Task: estimate the optPBE-vdW result for MoCr4Al (space group F-43m).
Answer: cell volume (Z = 4) 310.2 Å³ and volume per atom 12.92 Å³

Task: estimate the r²SCAN+rVV10 result for Tl3AgI4 (space group Pmmn).
Answer: cell volume 586.2 Å³ and number of atoms in the cell 16

Q: What does SevenNet-0 (machine-learned potential) give for TaNiGe (space group Pnma)?
A: The cell volume (Z = 4) is 172.7 Å³.

Task: estimate the HSE06+D3 result for Cu2ZrF6 (space group P-31m).
Answer: cell volume 119.0 Å³ and number of formula units Z 1

Task: estimate the DFT-PBEsol result for RhFe7 (space group Fm-3m) (remark: doubtful: the run may have ended in a false, metastable or unconverged electronic or spin state).
Answer: cell volume (32 atoms) 339.1 Å³ and volume per atom 10.60 Å³

Q: What does DFT-r2SCAN give for YHf3N5 (space group Cm)?
A: The cell volume (Z = 2) is 243.7 Å³.

Task: estimate the PET-OMAD-S (machine-learned potential) result for BAl2AsSb2 (space group P3m1).
Answer: cell volume 138.9 Å³ and number of formula units Z 1

Task: estimate the r²SCAN+rVV10 result for RhI3 (space group C2/m).
Answer: cell volume (16 atoms) 520.8 Å³

Q: What does PET-OMat-S (machine-learned potential) give for Hf2Co2Cu (space group P4/mbm)?
A: The cell volume (10 atoms) is 152.2 Å³.

Q: What does r²SCAN+rVV10 give for AuIn (space group Cmcm)?
A: The cell volume is 165.1 Å³ and the number of formula units Z is 4.

Task: estimate the DFT-r2SCAN result for Hf2ZrCo2Pd2As4 (space group Pm).
Answer: cell volume 185.5 Å³ and number of formula units Z 1

Q: What does DFT-r2SCAN give for Ti5Mo6Cu (space group Immm)?
A: The cell volume (Z = 2) is 367.6 Å³ and the volume per atom is 15.32 Å³.

Task: estimate the DFT-PBEsol result for CaCoAuSi2 (space group I-4m2).
Answer: cell volume (Z = 2) 164.5 Å³

Q: What does r²SCAN+D3(BJ) give for HfPt2S6 (space group C2/m)?
A: The cell volume is 371.8 Å³, the number of formula units Z is 2 and the volume per atom is 20.66 Å³.

Q: What does DFT-HSE06 give for IrRu3 (space group Pmmm)?
A: The cell volume (4 atoms) is 53.68 Å³.

Q: What does DFT-r2SCAN give for LiTaO3 (space group Pnma)?
A: The cell volume (20 atoms) is 202.8 Å³.